Simulation summary

Q: What does r2SCAN give for orthorhombic Pd₃ZnB (Cmmm, No. 65)?
A: The dip position in the reflection spectrum is 740 nm and the minimum reflectance of the dip is 50 %.

Q: What does r2SCAN give for tetragonal MnNiCu₂ (I4̄m2, No. 119)?
A: The dip position in the reflection spectrum is 490 nm and the minimum reflectance of the dip is 51 %.

Task: estimate the r2SCAN result for monoclinic Ba₂Pt₆InGe (C2/m, No. 12).
Answer: dip position in the reflection spectrum 740 nm and minimum reflectance of the dip 50 %

Task: estimate the r2SCAN result for Ba2Cu6P3 (P-62m).
Answer: dip position in the reflection spectrum 520 nm and minimum reflectance of the dip 39 %

Task: estimate the r2SCAN result for tetragonal RhZnGa₄ (I4/mcm, No. 140).
Answer: dip position in the reflection spectrum 480 nm and minimum reflectance of the dip 51 %

Q: What does r2SCAN give for cubic RuRhGaGe (F4̄3m, No. 216)?
A: The dip position in the reflection spectrum is 390 nm and the minimum reflectance of the dip is 35 %.

Q: What does r2SCAN give for tetragonal Ti₃PdO (I4/mcm, No. 140)?
A: The dip position in the reflection spectrum is 560 nm and the minimum reflectance of the dip is 48 %.

Q: What does r2SCAN give for tetragonal Au₂RhIn (P4/mmm, No. 123)?
A: The dip position in the reflection spectrum is 430 nm and the minimum reflectance of the dip is 44 %.

Task: estimate the r2SCAN result for cubic VFe₂Ru (F4̄3m, No. 216).
Answer: dip position in the reflection spectrum 610 nm and minimum reflectance of the dip 55 %

Q: What does r2SCAN give for cubic Sr₃Pt₄Ga₄ (I4̄3m, No. 217)?
A: The dip position in the reflection spectrum is 410 nm and the minimum reflectance of the dip is 34 %.

Task: estimate the r2SCAN result for tetragonal SrCaRh₂Si₂ (P4mm, No. 99).
Answer: dip position in the reflection spectrum 430 nm and minimum reflectance of the dip 31 %

Task: estimate the r2SCAN result for La3BiO2 (I4/mmm).
Answer: dip position in the reflection spectrum 680 nm and minimum reflectance of the dip 15 %

Task: estimate the r2SCAN result for orthorhombic CaPtGe₂ (Cmcm, No. 63).
Answer: dip position in the reflection spectrum 570 nm and minimum reflectance of the dip 38 %

Q: What does r2SCAN give for orthorhombic MgCoGa (Pmmm, No. 47)?
A: The dip position in the reflection spectrum is 400 nm and the minimum reflectance of the dip is 41 %.

Q: What does r2SCAN+rVV10 give for monoclinic Sb₃Te₂S₈ (C2/m, No. 12)?
A: The dip position in the reflection spectrum is 490 nm and the minimum reflectance of the dip is 40 %.

Q: What does r2SCAN give for monoclinic ZrAgZn₁₁ (C2/m, No. 12)?
A: The dip position in the reflection spectrum is 530 nm and the minimum reflectance of the dip is 55 %.

Q: What does r2SCAN give for tetragonal CaAu₆Sn₂ (P4/mmm, No. 123)?
A: The dip position in the reflection spectrum is 670 nm and the minimum reflectance of the dip is 57 %.

Q: What does r2SCAN give for tetragonal MnRhGa₂ (P4/mmm, No. 123)?
A: The dip position in the reflection spectrum is 530 nm and the minimum reflectance of the dip is 43 %.

Task: estimate the r2SCAN result for trigonal Mg₃Ag₂Au (P3̄m1, No. 164).
Answer: dip position in the reflection spectrum 660 nm and minimum reflectance of the dip 71 %

Task: estimate the r2SCAN result for monoclinic Ti₈C₄Bi (C2/m, No. 12).
Answer: dip position in the reflection spectrum 520 nm and minimum reflectance of the dip 41 %

Task: estimate the r2SCAN result for tetragonal Sr₅SnGe₂ (I4/mcm, No. 140).
Answer: dip position in the reflection spectrum 720 nm and minimum reflectance of the dip 37 %

Task: estimate the r2SCAN result for hexagonal CaZn₂Al₃ (P6/mmm, No. 191).
Answer: dip position in the reflection spectrum 510 nm and minimum reflectance of the dip 64 %

Task: estimate the r2SCAN result for orthorhombic LaMgPd₂ (Pmmn, No. 59).
Answer: dip position in the reflection spectrum 480 nm and minimum reflectance of the dip 41 %

Task: estimate the r2SCAN result for hexagonal Sc₂RhAs₂ (P6₃/mmc, No. 194).
Answer: dip position in the reflection spectrum 710 nm and minimum reflectance of the dip 43 %